Simulation summary

mercury thallium chloride (HgTl2Cl2) (I4/mmm) by DFT (PBEsol) -> conventional cell volume 344.4 Å³, number of formula units Z 2